DFT results

We ran r²SCAN+rVV10 on FrZnAmSe3 (Cmcm) and found that its D(EF) with spin-orbit interaction is 0.47 per eV per atom.

When Ca2Pd5Au5 (Pmmm) is calculated with r²SCAN, the ε1 at 633 nm is -6.2 and the dielectric loss factor ε″ at 633 nm wavelength is 20.

When C₄H₆MnO₅ (Pna2₁, no. 33) is calculated with r²SCAN+U+rVV10, the bulk modulus K is 31 GPa.

When Mg₂Pt₈As (P4/mmm, no. 123) is calculated with r²SCAN, the unscreened Drude ħω_p is 4.61 eV, the smallest principal Drude plasma energy ħω_p is 4.16 eV, the lowest plasmon energy is 19.74 eV, the plasmonic FOM (−Re ε/Im ε) at 633 nm is 0.38, the solar absorptance of an opaque sample is 34 % and the T_lum (film thickness 10 nm) is 15 %.

When V₄MnRu (Cmmm, no. 65) is calculated with r²SCAN (remark: metallic, and in good metals electrons carry most of the heat), the ratio of bulk modulus to shear modulus is 1.52, the longitudinal speed of sound is 6.17 km s⁻¹, the shear sound velocity is 3.65 km s⁻¹, the average speed of sound is 4.04 km s⁻¹, the Debye temperature is 512 K and the minimum lattice thermal conductivity κ_min is 1.4 W/(m K).

We ran r²SCAN + SOC on KNaS₂O₇ (P1̄, no. 2) and found that its SOC-induced valence-band spin splitting is 0.00 meV, its α (VB spin splitting) is 0.00 eV Å, its CB spin splitting is 0.00 meV and its conduction band spin splitting parameter αc is 0.00 eV Å.

We ran r²SCAN with HSE06 band edges on Cr incorporated on the Nb sublattice in fergusonite lanthanum niobate and found that its 0–0 transition energy for electron capture starting from charge state +1 is 2.88 eV, its lattice reorganization energy λ (e⁻ capture, initial q = +1) is 0.92 eV, its avg. phonon energy (e⁻ capture at q = +1) is 86 meV and its emission peak energy for radiative electron capture in charge state +1 is 1.96 eV.

We ran isotropic Eliashberg theory in r²SCAN on LiNbB₄ (P6/mmm, no. 191) (spin-orbit: if heavy) and found that its superconducting critical temperature Tc (isotropic Migdal–Eliashberg, r2SCAN, with any spin–orbit coupling correction) is 0.0 K.